{"formula": "trigonal In2NP", "sg": "No. 156", "xc": "WC", "cell volume V (Z = 2) [Å³]": 164.4, "volume per atom [Å³]": 20.54}
{"formula": "monoclinic Rb2HgNp2Se6", "sg": "No. 12", "xc": "r²SCAN+rVV10", "unit cell volume (22 atoms) [Å³]": 742.7}
{"formula": "monoclinic In3BN2SbP", "sg": "No. 8", "xc": "LDA", "conventional cell volume (16 atoms) [Å³]": 290.0}
{"formula": "BaMgAg2Nb2O8", "sg": "P-3", "xc": "PBEsol", "volume of the unit cell (Z = 1) [Å³]": 200.3}
{"formula": "tetragonal MnCoAl5", "sg": "No. 123", "xc": "r2SCAN", "unit-cell volume [Å³]": 103.1, "number of atoms in the cell": 7}
{"formula": "monoclinic La3Cu2Zn7", "sg": "No. 12", "xc": "MACE-MPA-0 (machine-learned potential)", "volume of the unit cell [Å³]": 460.6, "number of formula units Z": 2, "volume per atom [Å³]": 19.19}
{"formula": "trigonal PtHgS2", "sg": "No. 156", "xc": "MACE-MPA-0 (machine-learned potential)", "remark": "doubtful: it relaxed to a cell whose proportions differ from the given one's by over 8%", "unit cell volume [Å³]": 101.2, "number of formula units Z": 1}
{"formula": "bcc W", "xc": "rev-vdW-DF2", "unit-cell volume [Å³]": 31.78, "number of atoms in the cell": 2}
{"formula": "tetragonal Sr2Sc", "sg": "No. 139", "xc": "OFR2", "unit-cell volume (Z = 2) [Å³]": 245.2}
{"formula": "rhombohedral LiSn3BiTe5", "sg": "No. 160", "xc": "HSE06", "volume of the conventional unit cell (hexagonal axes) [Å³]": 943.9, "number of formula units Z": 3, "volume per atom [Å³]": 31.46}
{"formula": "monoclinic Ba7Mn6O19", "sg": "No. 12", "xc": "r2SCAN", "conventional cell volume [Å³]": 862.1, "number of atoms in the cell": 64, "volume per atom [Å³]": 13.47}
{"formula": "NiPd2", "sg": "I4/mmm", "xc": "r2SCAN", "unit cell volume [Å³]": 81.72, "number of atoms in the cell": 6}
{"formula": "cubic CaF2", "sg": "No. 225", "xc": "PBE", "conventional cell volume [Å³]": 168.2, "number of atoms in the cell": 12}
{"formula": "hexagonal Zr3CoAl3Sn2", "sg": "No. 189", "xc": "MACE-MPA-0 (machine-learned potential)", "volume of the unit cell [Å³]": 170.4, "number of atoms in the cell": 9}
{"formula": "BaZnF4", "sg": "Cmcm", "xc": "PET-MAD-S 1.6 (machine-learned potential)", "volume of the conventional unit cell [Å³]": 346.2, "number of atoms in the cell": 24}
{"formula": "NdOs2Al2B", "sg": "P4/mmm", "xc": "rev-vdW-DF2+U", "unit-cell volume (Z = 1) [Å³]": 100.6, "volume per atom [Å³]": 16.77}